PET-OMAD-S (machine-learned potential) run on RhPt3 (space group Pm-3m) finished: cell volume V = 58.44 Å³, number of atoms in the cell = 4
PBEsol run on Ti2MoGe2Si4 (space group C222) finished: unit-cell volume = 254.2 Å³, number of formula units Z = 2